Simulation summary

B2CaGeO6 (space group C2/c) was studied in hybrid DFT (HSE06), where its computed energy gap equals 6.49 eV.